1. AuCu2Hf3Zn3 (P-62m, no. 189): MACE-MPA-0 (machine-learned potential) (remark: doubtful: it relaxed to a cell whose proportions differ from the given one's by over 8%) unit cell volume (9 atoms) 150.9 Å³
2. Cu2Fe2Li4O7 (C2/c, no. 15): PBE+U unit cell volume (60 atoms) 583.2 Å³, volume per atom 9.720 Å³
3. half-Heusler CoSbZr (F-43m, no. 216): r2SCAN unit cell volume (Z = 4) 223.2 Å³
4. AlMg (P4/mmm, no. 123): HSE06 unit cell volume (2 atoms) 38.25 Å³
5. WPtNi2 (I-4m2): EAM (force field) unit cell volume (8 atoms) 104.7 Å³
6. Rh2Si3Y3 (Cmcm, no. 63): r2SCAN unit cell volume (Z = 4) 611.8 Å³, volume per atom 19.12 Å³
7. AuEuP (I-4m2, no. 119): HSE06 unit cell volume 273.9 Å³, number of atoms in the cell 12
8. Cu2ZnIn2Se2S3 (Cm): r2SCAN unit cell volume (Z = 2) 443.0 Å³, volume per atom 22.15 Å³